compound, space group, functional, magnetic moment [μB/formula unit]
Mn2O4Ru, P4_1, DFT-r2SCAN, 0.00